Simulation summary

According to DFT-r2SCAN, Na3CuTa4O12 (space group Pm) has a unit cell volume (Z = 1) of 230.2 Å³ and a volume per atom of 11.51 Å³.
At the MACE-MPA-0+D3(BJ) (machine-learned potential) level, BeCd3S4 (space group P-43m) shows a unit cell volume of 174.0 Å³, a number of formula units Z of 1 and a volume per atom of 21.75 Å³.
According to DFT-PBE, sulvanite-type Cu3NbS4 (space group P-43m) has a unit cell volume (Z = 1) of 170.1 Å³ and a volume per atom of 21.26 Å³.
According to r2SCAN+rVV10, Na2CdSnS4 (space group C2) has a unit cell volume (Z = 2) of 413.9 Å³.
At the DFT-r2SCAN level, VIrPtZn (space group P4mm) shows a unit cell volume (Z = 1) of 56.04 Å³ and a volume per atom of 14.01 Å³.
At the RPBE level, hcp Ru (space group P63/mmc) shows a unit cell volume of 27.87 Å³ and a number of atoms in the cell of 2.
According to DFT-PBEsol, Ge3Si11 (space group R3m) has a unit cell volume (hexagonal axes, Z = 3) of 863.3 Å³.
At the DFT-r2SCAN level, VIrP (space group Pnma) shows a unit cell volume of 162.1 Å³, a number of formula units Z of 4 and a volume per atom of 13.51 Å³.
At the PBE0 level, alpha-SnSe (space group Pnma) shows a unit cell volume (Z = 4) of 223.8 Å³.
At the DFT-r2SCAN level, CsHg2TlSe4 (space group I222) shows a unit cell volume (Z = 2) of 565.6 Å³.
According to r2SCAN+rVV10, HfZr2Pt3Ni3Zn3 (space group Imm2) has a unit cell volume (Z = 2) of 361.7 Å³.
At the DFT (LDA) level, Fe2SSe (space group P4mm) (remark: doubtful) shows a unit cell volume of 65.09 Å³, a number of atoms in the cell of 4 and a volume per atom of 16.27 Å³.
According to rVV10, AsO2 (space group P21) has a unit cell volume of 347.9 Å³ and a number of formula units Z of 8.
According to r2SCAN+D3(BJ), Al3GaS4F4 (space group P3m1) has a unit cell volume of 227.7 Å³ and a number of formula units Z of 1.
According to DFT-r2SCAN, Sc2HfNiCu2Al3 (space group Cm) has a unit cell volume of 579.1 Å³ and a number of formula units Z of 4.
At the PET-OMAD-S (machine-learned potential) level, WMo3C4 (space group Pmn21) shows a unit cell volume of 163.3 Å³ and a number of atoms in the cell of 16.
At the HSE06+D3 level, CsLa2I5 (space group Cmcm) shows a unit cell volume (Z = 4) of 1302 Å³.
At the r2SCAN+rVV10 level, HgCdTeSe (space group R3m) shows a unit cell volume (hexagonal axes) of 378.8 Å³ and a number of formula units Z of 3.
According to DFT-r2SCAN, K4Li2AlGaP4 (space group I222) has a unit cell volume (24 atoms) of 552.5 Å³.
According to DFT-r2SCAN, ZrTi2NiPd3As4 (space group Pm) has a unit cell volume (Z = 1) of 182.8 Å³.
According to PBE0, BaSrGaNbO6 (space group F-43m) has a unit cell volume (40 atoms) of 504.8 Å³.
At the DFT-PBEsol level, V3WMn4 (space group Pmmm) shows a unit cell volume of 95.70 Å³ and a number of atoms in the cell of 8.
According to r2SCAN+U, NaCoO2 (space group I-42d) has a unit cell volume of 212.5 Å³ and a number of formula units Z of 4.
At the DFT-PBEsol level, Bi2OSe2 (space group Cmc21) shows a unit cell volume of 478.3 Å³ and a number of atoms in the cell of 20.